DFT results

r2SCAN with spin–orbit coupling run on Nb3TeCl7 (space group P-3m1) (remark: The undoped crystal's own electrons and holes change the coefficient by 10 μV/K or more up to 10¹⁸ per cm³ at 600 K and up to 10²⁰ at 900 K, and the second set's often at heavier doping and lower temperature too. Those values, of which some even have their sign reversed, hang on the gap, and on giving electrons and holes the same relaxation time. r2SCAN usually makes a gap too narrow. HSE06 gives these bands a gap of 1.57 eV; The holes are so heavy that they may hop rather than move in bands, which the calculation assumes) finished: undoped electrical conductivity over relaxation time at 600 K = 0.0017 ×10¹⁸ per Ω m s, undoped electrical conductivity over relaxation time at 900 K = 0.034 ×10¹⁸ per Ω m s
r2SCAN with spin–orbit coupling run on monoclinic YAgSn2Se4 (space group P2/m, monoclinic) (remark: The undoped crystal's own electrons and holes change the coefficient by 10 μV/K or more up to 10¹⁸ per cm³ at 600 K and up to 10¹⁹ at 900 K, and the second set's often at heavier doping and lower temperature too. Those values hang on the gap, and on giving electrons and holes the same relaxation time. r2SCAN usually makes a gap too narrow. HSE06 gives these bands a gap of 0.90 eV) finished: undoped electrical conductivity normalised by relaxation time τ (third principal axis, 300 K) = 4.9e-06 ×10¹⁸ per Ω m s, undoped electrical conductivity normalised by relaxation time τ (third principal axis, 600 K) = 0.0086 ×10¹⁸ per Ω m s, undoped electrical conductivity normalised by relaxation time τ (third principal axis, 900 K) = 0.15 ×10¹⁸ per Ω m s
HSE06 with spin–orbit coupling run on BaIn2 (space group Imma) finished: ratio of a-axis electrical conductivity to relaxation time at room temperature without doping = 140 ×10¹⁸ per Ω m s, ratio of a-axis electrical conductivity to relaxation time at 600 K without doping = 150 ×10¹⁸ per Ω m s, ratio of a-axis electrical conductivity to relaxation time at 900 K without doping = 150 ×10¹⁸ per Ω m s, b-axis electrical conductivity per relaxation time σ/τ of the undoped material at room temperature = 64 ×10¹⁸ per Ω m s, b-axis electrical conductivity per relaxation time σ/τ of the undoped material at 600 K = 67 ×10¹⁸ per Ω m s, b-axis electrical conductivity per relaxation time σ/τ of the undoped material at 900 K = 70 ×10¹⁸ per Ω m s
r2SCAN with spin–orbit coupling run on orthorhombic ordered Hg0.5Zn0.5Te (space group Pmn21, orthorhombic) (remark: The undoped crystal's own electrons and holes change the coefficient by 10 μV/K or more up to 10¹⁸ per cm³ at 600 K and up to 10¹⁹ at 900 K, and the second set's often at heavier doping and lower temperature too. Those values, of which some even have their sign reversed, hang on the gap, and on giving electrons and holes the same relaxation time. r2SCAN usually makes a gap too narrow. HSE06 gives these bands a gap of 0.72 eV) finished: ratio of a-axis electrical conductivity to relaxation time at room temperature without doping = 0.0016 ×10¹⁸ per Ω m s, ratio of a-axis electrical conductivity to relaxation time at 600 K without doping = 0.11 ×10¹⁸ per Ω m s, ratio of a-axis electrical conductivity to relaxation time at 900 K without doping = 0.51 ×10¹⁸ per Ω m s, b-axis electrical conductivity per relaxation time σ/τ of the undoped material at room temperature = 0.0010 ×10¹⁸ per Ω m s, b-axis electrical conductivity per relaxation time σ/τ of the undoped material at 600 K = 0.075 ×10¹⁸ per Ω m s, b-axis electrical conductivity per relaxation time σ/τ of the undoped material at 900 K = 0.39 ×10¹⁸ per Ω m s
HSE06 with spin–orbit coupling run on tetragonal ordered AlSb0.5As0.5 (space group I-42d, tetragonal) finished: ratio of a-axis electrical conductivity to relaxation time at 900 K without doping = 0.00025 ×10¹⁸ per Ω m s, undoped electrical conductivity over relaxation time along the c axis at 900 K = 0.00023 ×10¹⁸ per Ω m s
r2SCAN with spin–orbit coupling run on orthorhombic Nb2C (space group Pnma, orthorhombic) (remark: The undoped crystal's own electrons and holes change the coefficient by 10 μV/K or more up to 10²¹ per cm³ at 300 K, up to 10²¹ at 600 K and up to 10²¹ at 900 K, and the second set's often at heavier doping and lower temperature too. Those values, of which some even have their sign reversed, hang on the overlap, and on giving electrons and holes the same relaxation time. r2SCAN can close a real gap) finished: ratio of a-axis electrical conductivity to relaxation time at room temperature without doping = 79 ×10¹⁸ per Ω m s, ratio of a-axis electrical conductivity to relaxation time at 600 K without doping = 83 ×10¹⁸ per Ω m s, ratio of a-axis electrical conductivity to relaxation time at 900 K without doping = 92 ×10¹⁸ per Ω m s, b-axis electrical conductivity per relaxation time σ/τ of the undoped material at room temperature = 75 ×10¹⁸ per Ω m s, b-axis electrical conductivity per relaxation time σ/τ of the undoped material at 600 K = 88 ×10¹⁸ per Ω m s, b-axis electrical conductivity per relaxation time σ/τ of the undoped material at 900 K = 100 ×10¹⁸ per Ω m s
r2SCAN with spin–orbit coupling run on Na2CuAs (space group Cmcm) (remark: The undoped crystal's own electrons and holes change the coefficient by 10 μV/K or more up to 10¹⁹ per cm³ at 900 K, and the second set's often at heavier doping and lower temperature too. Those values hang on the gap, and on giving electrons and holes the same relaxation time. r2SCAN usually makes a gap too narrow. HSE06 gives these bands a gap of 1.27 eV) finished: undoped electrical conductivity over relaxation time at 600 K = 0.0020 ×10¹⁸ per Ω m s, undoped electrical conductivity over relaxation time at 900 K = 0.066 ×10¹⁸ per Ω m s
r2SCAN with spin–orbit coupling run on monoclinic Pb2PdCl6 (space group P21/c, monoclinic) (remark: The undoped crystal's own electrons and holes change the coefficient by 10 μV/K or more up to 10¹⁸ per cm³ at 900 K, and the second set's often at heavier doping and lower temperature too. Those values hang on the gap, and on giving electrons and holes the same relaxation time. r2SCAN usually makes a gap too narrow. HSE06 gives these bands a gap of 2.83 eV) finished: relaxation-time-normalized electrical conductivity of the undoped crystal along its most conductive axis at 900 K = 0.0011 ×10¹⁸ per Ω m s, undoped electrical conductivity over relaxation time along the second principal axis at 900 K = 0.00064 ×10¹⁸ per Ω m s, undoped electrical conductivity normalised by relaxation time τ (third principal axis, 900 K) = 6.5e-05 ×10¹⁸ per Ω m s
r2SCAN with spin–orbit coupling run on tetragonal Yb4As2O (space group I4/mmm, tetragonal) (remark: The undoped crystal's own electrons and holes change the coefficient by 10 μV/K or more up to 10²¹ per cm³ at 300 K, up to 10²¹ at 600 K and up to 10²¹ at 900 K, and the second set's often at heavier doping and lower temperature too. Those values, of which some even have their sign reversed, hang on the overlap, and on giving electrons and holes the same relaxation time. r2SCAN can close a real gap; The holes are so heavy that they may hop rather than move in bands, which the calculation assumes) finished: undoped electrical conductivity over relaxation time at room temperature = 14 ×10¹⁸ per Ω m s, undoped electrical conductivity over relaxation time at 600 K = 39 ×10¹⁸ per Ω m s, undoped electrical conductivity over relaxation time at 900 K = 68 ×10¹⁸ per Ω m s
r2SCAN with spin–orbit coupling run on orthorhombic CdGaON (space group Pca21, orthorhombic) (remark: The undoped crystal's own electrons and holes change the coefficient by 10 μV/K or more up to 10¹⁸ per cm³ at 900 K, and the second set's often at heavier doping and lower temperature too. Those values hang on the gap, and on giving electrons and holes the same relaxation time. r2SCAN usually makes a gap too narrow. HSE06 gives these bands a gap of 1.64 eV) finished: undoped electrical conductivity over relaxation time at 600 K = 0.0015 ×10¹⁸ per Ω m s, undoped electrical conductivity over relaxation time at 900 K = 0.043 ×10¹⁸ per Ω m s
r2SCAN with spin–orbit coupling run on orthorhombic La2CuAlS5 (space group Cmc21, orthorhombic) finished: ratio of a-axis electrical conductivity to relaxation time at 900 K without doping = 0.0022 ×10¹⁸ per Ω m s, b-axis electrical conductivity per relaxation time σ/τ of the undoped material at 900 K = 0.00089 ×10¹⁸ per Ω m s, undoped electrical conductivity over relaxation time along the c axis at 900 K = 0.0012 ×10¹⁸ per Ω m s
r2SCAN with spin–orbit coupling run on tetragonal BaScS2F (space group P4/mmm, tetragonal) finished: ratio of a-axis electrical conductivity to relaxation time at 900 K without doping = 0.00033 ×10¹⁸ per Ω m s, undoped electrical conductivity over relaxation time along the c axis at 900 K = 3.2e-05 ×10¹⁸ per Ω m s
HSE06 with spin–orbit coupling run on Ba2ZnAsN (space group P21/m) finished: relaxation-time-normalized electrical conductivity of the undoped crystal along its most conductive axis at 900 K = 0.012 ×10¹⁸ per Ω m s, undoped electrical conductivity over relaxation time along the second principal axis at 900 K = 0.0031 ×10¹⁸ per Ω m s, undoped electrical conductivity normalised by relaxation time τ (third principal axis, 900 K) = 0.0013 ×10¹⁸ per Ω m s
r2SCAN with spin–orbit coupling run on 4H-SnSe2 (space group P63mc, hexagonal) (remark: The undoped crystal's own electrons and holes change the coefficient by 10 μV/K or more up to 10¹⁸ per cm³ at 600 K and up to 10¹⁹ at 900 K, and the second set's often at heavier doping and lower temperature too. Those values, of which some even have their sign reversed, hang on the gap, and on giving electrons and holes the same relaxation time. r2SCAN usually makes a gap too narrow. HSE06 gives these bands a gap of 1.03 eV) finished: ratio of a-axis electrical conductivity to relaxation time at 600 K without doping = 0.019 ×10¹⁸ per Ω m s, ratio of a-axis electrical conductivity to relaxation time at 900 K without doping = 0.34 ×10¹⁸ per Ω m s, undoped electrical conductivity over relaxation time along the c axis at 600 K = 0.017 ×10¹⁸ per Ω m s, undoped electrical conductivity over relaxation time along the c axis at 900 K = 0.26 ×10¹⁸ per Ω m s
r2SCAN with spin–orbit coupling run on monoclinic SrBiO3 (space group C2/c, monoclinic) (remark: The undoped crystal's own electrons and holes change the coefficient by 10 μV/K or more up to 10¹⁸ per cm³ at 600 K and up to 10¹⁹ at 900 K, and the second set's often at heavier doping and lower temperature too. Those values, of which some even have their sign reversed, hang on the gap, and on giving electrons and holes the same relaxation time. r2SCAN usually makes a gap too narrow. HSE06 gives these bands a gap of 1.29 eV) finished: relaxation-time-normalized electrical conductivity of the undoped crystal along its most conductive axis at 600 K = 0.0049 ×10¹⁸ per Ω m s, relaxation-time-normalized electrical conductivity of the undoped crystal along its most conductive axis at 900 K = 0.12 ×10¹⁸ per Ω m s, undoped electrical conductivity over relaxation time along the second principal axis at 600 K = 0.0037 ×10¹⁸ per Ω m s, undoped electrical conductivity over relaxation time along the second principal axis at 900 K = 0.093 ×10¹⁸ per Ω m s, undoped electrical conductivity normalised by relaxation time τ (third principal axis, 600 K) = 0.0033 ×10¹⁸ per Ω m s, undoped electrical conductivity normalised by relaxation time τ (third principal axis, 900 K) = 0.086 ×10¹⁸ per Ω m s
HSE06 with spin–orbit coupling run on Y2Se2S (space group Cmcm) finished: undoped electrical conductivity over relaxation time at 600 K = 1.4e-05 ×10¹⁸ per Ω m s, undoped electrical conductivity over relaxation time at 900 K = 0.0016 ×10¹⁸ per Ω m s
HSE06 with spin–orbit coupling run on orthorhombic AuAsS (space group Pca21, orthorhombic) finished: ratio of a-axis electrical conductivity to relaxation time at 600 K without doping = 0.0026 ×10¹⁸ per Ω m s, ratio of a-axis electrical conductivity to relaxation time at 900 K without doping = 0.073 ×10¹⁸ per Ω m s, b-axis electrical conductivity per relaxation time σ/τ of the undoped material at 600 K = 0.0018 ×10¹⁸ per Ω m s, b-axis electrical conductivity per relaxation time σ/τ of the undoped material at 900 K = 0.054 ×10¹⁸ per Ω m s, undoped electrical conductivity over relaxation time along the c axis at 600 K = 0.0029 ×10¹⁸ per Ω m s, undoped electrical conductivity over relaxation time along the c axis at 900 K = 0.073 ×10¹⁸ per Ω m s
r2SCAN with spin–orbit coupling run on tetragonal Al2MoO6 (space group P42/mnm, tetragonal) (remark: The undoped crystal's own electrons and holes change the coefficient by 10 μV/K or more up to 10¹⁸ per cm³ at 900 K, and the second set's often at heavier doping and lower temperature too. Those values hang on the gap, and on giving electrons and holes the same relaxation time. r2SCAN usually makes a gap too narrow. HSE06 gives these bands a gap of 2.21 eV) finished: undoped electrical conductivity over relaxation time at 600 K = 3.9e-05 ×10¹⁸ per Ω m s, undoped electrical conductivity over relaxation time at 900 K = 0.0036 ×10¹⁸ per Ω m s
r2SCAN with spin–orbit coupling run on trigonal ordered HfSe0.5S1.5 (space group P-3m1, trigonal) (remark: The undoped crystal's own electrons and holes change the coefficient by 10 μV/K or more up to 10¹⁸ per cm³ at 900 K, and the second set's often at heavier doping and lower temperature too. Those values hang on the gap, and on giving electrons and holes the same relaxation time. r2SCAN usually makes a gap too narrow. HSE06 gives these bands a gap of 1.44 eV) finished: undoped electrical conductivity over relaxation time at 600 K = 0.00039 ×10¹⁸ per Ω m s, undoped electrical conductivity over relaxation time at 900 K = 0.020 ×10¹⁸ per Ω m s
r2SCAN with spin–orbit coupling run on monoclinic ordered Zr0.5Ti0.5Se2 (space group P2/m, monoclinic) (remark: The undoped crystal's own electrons and holes change the coefficient by 10 μV/K or more up to 10¹⁹ per cm³ at 300 K, up to 10²⁰ at 600 K and up to 10²⁰ at 900 K, and the second set's often at heavier doping and lower temperature too. Those values hang on the overlap, and on giving electrons and holes the same relaxation time. r2SCAN can close a real gap. HSE06 gives these bands a gap of 0.23 eV) finished: relaxation-time-normalized electrical conductivity of the undoped crystal along its most conductive axis at room temperature = 6.3 ×10¹⁸ per Ω m s, relaxation-time-normalized electrical conductivity of the undoped crystal along its most conductive axis at 600 K = 13 ×10¹⁸ per Ω m s, relaxation-time-normalized electrical conductivity of the undoped crystal along its most conductive axis at 900 K = 21 ×10¹⁸ per Ω m s, undoped electrical conductivity over relaxation time along the second principal axis at room temperature = 6.1 ×10¹⁸ per Ω m s, undoped electrical conductivity over relaxation time along the second principal axis at 600 K = 12 ×10¹⁸ per Ω m s, undoped electrical conductivity over relaxation time along the second principal axis at 900 K = 20 ×10¹⁸ per Ω m s
r2SCAN with spin–orbit coupling run on BiInSe3 (space group Cmc21) (remark: The undoped crystal's own electrons and holes change the coefficient by 10 μV/K or more up to 10¹⁸ per cm³ at 900 K, and the second set's often at heavier doping and lower temperature too. Those values hang on the gap, and on giving electrons and holes the same relaxation time. r2SCAN usually makes a gap too narrow. HSE06 gives these bands a gap of 1.15 eV) finished: undoped electrical conductivity over relaxation time at 600 K = 0.00042 ×10¹⁸ per Ω m s, undoped electrical conductivity over relaxation time at 900 K = 0.019 ×10¹⁸ per Ω m s
r2SCAN with spin–orbit coupling run on orthorhombic Pb2O3 (space group Cmcm, orthorhombic) (remark: The undoped crystal's own electrons and holes change the coefficient by 10 μV/K or more up to 10¹⁸ per cm³ at 900 K, and the second set's often at heavier doping and lower temperature too. Those values hang on the gap, and on giving electrons and holes the same relaxation time. r2SCAN usually makes a gap too narrow. HSE06 gives these bands a gap of 1.86 eV) finished: undoped electrical conductivity over relaxation time at 900 K = 0.0043 ×10¹⁸ per Ω m s
r2SCAN with spin–orbit coupling run on monoclinic Cu2ZnSiTe3S (space group Cm, monoclinic) (remark: The undoped crystal's own electrons and holes change the coefficient by 10 μV/K or more up to 10¹⁸ per cm³ at 600 K and up to 10¹⁹ at 900 K, and the second set's often at heavier doping and lower temperature too. Those values, of which some even have their sign reversed, hang on the gap, and on giving electrons and holes the same relaxation time. r2SCAN usually makes a gap too narrow. HSE06 gives these bands a gap of 1.02 eV) finished: relaxation-time-normalized electrical conductivity of the undoped crystal along its most conductive axis at room temperature = 0.00012 ×10¹⁸ per Ω m s, relaxation-time-normalized electrical conductivity of the undoped crystal along its most conductive axis at 600 K = 0.042 ×10¹⁸ per Ω m s, relaxation-time-normalized electrical conductivity of the undoped crystal along its most conductive axis at 900 K = 0.42 ×10¹⁸ per Ω m s, undoped electrical conductivity over relaxation time along the second principal axis at room temperature = 5.6e-05 ×10¹⁸ per Ω m s, undoped electrical conductivity over relaxation time along the second principal axis at 600 K = 0.020 ×10¹⁸ per Ω m s, undoped electrical conductivity over relaxation time along the second principal axis at 900 K = 0.20 ×10¹⁸ per Ω m s
HSE06 with spin–orbit coupling run on orthorhombic Ca3Al2Ge2 (space group Immm, orthorhombic) finished: ratio of a-axis electrical conductivity to relaxation time at room temperature without doping = 220 ×10¹⁸ per Ω m s, ratio of a-axis electrical conductivity to relaxation time at 600 K without doping = 220 ×10¹⁸ per Ω m s, ratio of a-axis electrical conductivity to relaxation time at 900 K without doping = 210 ×10¹⁸ per Ω m s, b-axis electrical conductivity per relaxation time σ/τ of the undoped material at room temperature = 230 ×10¹⁸ per Ω m s, b-axis electrical conductivity per relaxation time σ/τ of the undoped material at 600 K = 230 ×10¹⁸ per Ω m s, b-axis electrical conductivity per relaxation time σ/τ of the undoped material at 900 K = 230 ×10¹⁸ per Ω m s